First-principles data

Q: What does TM give for Fe₅PdNi₆ (#71) (remark: doubtful: it includes the strain energy of another functional's geometry)?
A: The enthalpy of formation is -0.1 eV atom⁻¹.

Q: What does r2SCAN give for RhPd₃Sn₄ (#6)?
A: The enthalpy of formation is -0.5 eV atom⁻¹.